Computed values

TiHfMgBaO₆ (Pmmm, orthorhombic) | DFT-PBEsol | cell volume V: 127.7 Å³ | number of atoms in the cell: 10
SrMgHfPt2 (I-4m2) | optB86b-vdW | unit cell volume (10 atoms): 223.1 Å³
InAg₅F₈ (I4̄, tetragonal) | SevenNet-0 (machine-learned potential) | unit cell volume: 394.3 Å³ | number of atoms in the cell: 28
Rh2Ir (Immm) | DFT-r2SCAN | unit cell volume (Z = 2): 83.16 Å³
NaLiSnO3 (C2) | DFT-PBEsol | volume of the unit cell (Z = 4): 323.4 Å³ | volume per atom: 13.47 Å³
In₂La₄O (I4/mmm, tetragonal) | MACE-MPA-0 (machine-learned potential) | cell volume V (Z = 2): 412.9 Å³
SiSn (R3m, rhombohedral) | DFT (LDA) | unit cell volume (hexagonal axes): 619.1 Å³ | number of formula units Z: 12
Bi₂HfMg (P3̄m1, trigonal) | DFT-r2SCAN | unit cell volume (Z = 1): 108.8 Å³ | volume per atom: 27.21 Å³
rhombohedral TiBaO₃ (R3m, rhombohedral) | DFT-PBE | conventional cell volume (hexagonal axes, 15 atoms): 203.1 Å³
ZrSi₄C₅ (P3m1, trigonal) | PET-OMat-S (machine-learned potential) | unit cell volume: 116.4 Å³ | number of atoms in the cell: 10
PbScIO₆ (P312, trigonal) | WC | unit cell volume (Z = 1): 133.1 Å³ | volume per atom: 14.79 Å³
Pd₃Mn₂S₆ (P3̄m1, trigonal) | DFT-r2SCAN | unit cell volume (Z = 1): 229.9 Å³ | volume per atom: 20.90 Å³
V₄GaTe₄Se₄ (F4̄3m, cubic) | r²SCAN+rVV10 | cell volume V: 1217 Å³ | number of formula units Z: 4
Sn₂AlCa₃ (Pnma, orthorhombic) | DFT-r2SCAN | conventional cell volume: 713.5 Å³ | number of formula units Z: 4
Hf₅S₈Se₂ (C2/m, monoclinic) | r²SCAN+D3(BJ) | conventional cell volume: 689.7 Å³ | number of formula units Z: 2
MoCrAs₂O₆ (P3̄1c, trigonal) | r²SCAN+rVV10 | cell volume V (Z = 2): 267.8 Å³ | volume per atom: 13.39 Å³
Hg₂GeSnBi₄ (I4̄, tetragonal) | PET-OMAD-S (machine-learned potential) | volume of the unit cell: 576.9 Å³ | number of formula units Z: 2
Al₂AuLaGe (I4mm, tetragonal) | DFT-PBE | conventional cell volume (Z = 2): 209.0 Å³ | volume per atom: 20.90 Å³
Fe₂SiO₄ olivine | HSE06+D3 (remark: D3 may have made this false) | cell volume: 300.4 Å³ | number of formula units Z: 4
MgRbSbBr₆ (P312, trigonal) | DFT-r2SCAN | conventional cell volume (9 atoms): 334.6 Å³
B1 GaN | DFT-r2SCAN | unit cell volume: 75.40 Å³ | number of formula units Z: 4 | volume per atom: 9.425 Å³
Ba₂AsCl (C2/c, monoclinic) | r²SCAN+rVV10 | cell volume V (32 atoms): 1149 Å³ | volume per atom: 35.90 Å³
rutile GeO₂ (P4₂/mnm, tetragonal) | DFT-r2SCAN | cell volume: 55.83 Å³ | number of formula units Z: 2
Ti6AlInN2 (Fm-3m) | DFT-r2SCAN | unit cell volume: 571.1 Å³ | number of formula units Z: 4 | volume per atom: 14.28 Å³
FeB₃O₆ (P6₃/m, hexagonal) | r²SCAN+U | volume of the unit cell (Z = 2): 229.4 Å³
AgTaSc₂C₂ (P6₃/mmc, hexagonal) | DFT-r2SCAN | unit-cell volume (Z = 2): 176.4 Å³
NbNiSr₂O₆ (I4/m, tetragonal) | DFT-r2SCAN | cell volume: 239.6 Å³ | number of formula units Z: 2
Ca₂Si (Fm3̄m, cubic) | DFT-r2SCAN | cell volume (Z = 4): 367.1 Å³ | volume per atom: 30.59 Å³
NiLaSi (P4/nmm, tetragonal) | DFT-r2SCAN | cell volume: 121.1 Å³ | number of formula units Z: 2
CoLa (P2₁/m, monoclinic) | DFT (LDA) | unit cell volume: 79.34 Å³ | number of atoms in the cell: 4
Pd5InAs (P4/mmm) | DFT-PBEsol | volume of the conventional unit cell: 111.0 Å³ | number of formula units Z: 1
GaRhSc (P6̄2m, hexagonal) | DFT-r2SCAN | cell volume: 150.8 Å³ | number of formula units Z: 3 | volume per atom: 16.76 Å³